Calculated properties

| crystal | space group | functional | result |
|---|---|---|---|
| SiSe | C2 | r²SCAN+rVV10 | Si 3p orbital occupancy per atom 2.5; Se 4p orbital occupancy per atom 4.4; Se 4p-band center vs. E$_{F}$ (occupied states) -3.82 eV |
| tetragonal Zr$_{5}$Ge$_{2}$Sb | I4/mcm | r2SCAN | Zr 4d orbital occupancy per atom 3.2; Zr 4d-band center vs. E$_{F}$ (occupied states) -1.58 eV; Ge 4s orbital occupancy per atom 1.3; Ge 4s-band center vs. E$_{F}$ (occupied states) -8.86 eV; Ge 4p orbital occupancy per atom 3.0; Ge 4p-band center vs. E$_{F}$ (occupied states) -2.82 eV |
| K3TlAs2 | Ibam | r²SCAN+rVV10 | K 3p orbital occupancy per atom 6.0; potassium 3p band centre (filled states only, valence band top at zero) -14.53 eV; Tl 6s orbital occupancy per atom 1.3; thallium 6s band centre (filled states only, valence band top at zero) -6.00 eV; Tl 6p orbital occupancy per atom 1.8; As 4s orbital occupancy per atom 1.7 |
| tetragonal Ag$_{8}$Y | I4/mmm | r2SCAN | Y 4d orbital occupancy per atom 2.1; Y 4d-band center vs. E$_{F}$ (occupied states) -2.86 eV; Ag 4d orbital occupancy per atom 9.8; Ag 4d-band center vs. E$_{F}$ (occupied states) -5.00 eV |
| tetragonal RhNiY$_{2}$B$_{2}$N$_{2}$ | P$\bar{4}$m2 | r2SCAN | B 2p orbital occupancy per atom 2.2; B 2p-band center vs. E$_{F}$ (occupied states) -4.99 eV; N 2p orbital occupancy per atom 4.1; N 2p-band center vs. E$_{F}$ (occupied states) -4.93 eV |
| La4Y5Sc2 | C2/m | r2SCAN | Sc 3d orbital occupancy per atom 1.6; Sc 3d-band center vs. E$_{F}$ (occupied states) -0.80 eV |
| Pt3Cu12Au | P4/mmm | r2SCAN | Pt 5d orbital occupancy per atom 9.3; Pt 5d-band center vs. E$_{F}$ (occupied states) -3.16 eV; Cu 3d orbital occupancy per atom 9.8; Cu 3d-band center vs. E$_{F}$ (occupied states) -2.53 eV; Au 5d orbital occupancy per atom 9.7; Au 5d-band center vs. E$_{F}$ (occupied states) -5.16 eV |
| orthorhombic YTaO$_{8}$Te$_{2}$ | Cmce | r2SCAN | Te 5p orbital occupancy per atom 1.9; tellurium 5p band centre (filled states only, valence band top at zero) -4.71 eV; O 2p orbital occupancy per atom 4.9; oxygen 2p band centre (filled states only, valence band top at zero) -2.97 eV |